First-principles data

| Formula | Space group | Case | Theory | Remark | Result |
|---|---|---|---|---|---|
| ordered HfSi<sub>0.25</sub>Ge<sub>0.75</sub>S | I-42m, #121 | - | DFT (PBEsol) | - | Voigt–Reuss–Hill shear modulus 94.03 GPa; Young's modulus (Voigt–Reuss–Hill average) 231.0 GPa; maximum zone-centre vibrational frequency of the computational cell 345.5 1/cm; excess enthalpy over a mechanical mixture of P4/nmm HfSiS and P4/nmm HfGeS 2.468 meV/atom; isotropic Poisson ratio (VRH) 0.229; v<sub>L</sub> (polycrystal) 5.439 km s⁻¹ |
| Ba<sub>3</sub>CrTe<sub>5</sub> | P6<sub>3</sub>/mcm, #193 | - | r2SCAN+rVV10 | - | highest magnetic moment on any atom 3.23 μB; net magnetization 0.00 T; magnitude of the spin polarisation P at the Fermi energy 0.0 %; energy gain of the FM state over the most stable alternative spin configuration -3 meV per magnetic atom |
| Ca<sub>2</sub>Pt<sub>2</sub>Hg | Immm, #71 | - | DFT (r2SCAN) | - | theoretical band gap 0.00 eV |
| RbCoO<sub>2</sub> | Ama2, #40 | - | r2SCAN+U | - | net magnetization 0.00 μB/atom |
| YPd<sub>2</sub>Si<sub>2</sub> | I4/mmm, #139 | - | DFT (PBEsol) | without LO-TO splitting | highest Γ-point phonon frequency 453 1/cm |
| HfWSi | P3m1, #156 | - | DFT (LDA) | - | E<sub>form</sub> 0.00 eV/atom |
| Sr<sub>3</sub>N<sub>2</sub>Te | P2<sub>1</sub>/c, #14 | - | DFT (r2SCAN) | - | E<sub>form</sub> -1.07 eV/atom |
| HgTaS2 | Pbcm | wavelength: 835, thickness: 10 | DFT (r2SCAN) | - | red–green coordinate a* 6; b* value -8; chroma in the L*a*b* color space 10; flat-surface solar absorptance 60 %; luminous transmittance in daylight (10 nm film) 72 %; width of the spectral range with hyperbolic behavior 1.49 eV |
| Mn<sub>2</sub>VGa | Fm-3m, #225 | - | DFT (r2SCAN) | - | volumetric mass density 6.91 g/cm^3; energy above the lowest-energy combination of other phases -42 meV/atom; atomization energy per atom 3.80 eV/atom; DOS at E<sub>F</sub> 0.49 per eV per atom |
| Li<sub>6</sub>BiSb | P4/mmm, #123 | (1,1) superlattice | DFT (r2SCAN) | - | E<sub>form</sub> -0.70 eV/atom |
| lithium titanosilicate (Li<sub>2</sub>TiSiO<sub>5</sub>) | P4/nmm, #129 | gap: HSE06, wavelength: 589, thickness: 500 | r2SCAN with independent particles and HSE06's gap, where absorption reaches 1 per μm | by direct transitions alone, 0.51 eV above the indirect gap | absorption onset (α = 1 μm⁻¹) 5.76 eV |
| BaAuSb | P-6m2, #187 | - | r2SCAN+rVV10 | - | volumetric mass density 8.20 g/cm^3; energy above the lowest-energy combination of other phases 19 meV/atom; atomization energy per atom 3.99 eV/atom; DOS at E<sub>F</sub> 0.12 per eV per atom |